crystal & space group & functional & result \\
\hline
Li2Se2O5 & C2 & DFT-r2SCAN & computed lowest direct bandgap 4.46 eV \\
Ti2ScN & P63/mmc & PET-OMat-S (machine-learned potential) & lowest zone-center optical phonon frequency (negative if imaginary) 46.47 cm^-1 \\